Crystal  Space group  Method  Result
AlSc2  P6_3/mmc, No. 194  r2SCAN meta-GGA  mean field temperature 156 K; Curie Weiss temperature 156 K; magnon bandwidth 202 meV
MgCrSiO5  C2/c  r2SCAN+U  mean field temperature 170 K; Curie Weiss temperature 167 K; magnon bandwidth 87 meV; fastest magnon speed 2.4 km/s; slowest magnon speed 0.20 km/s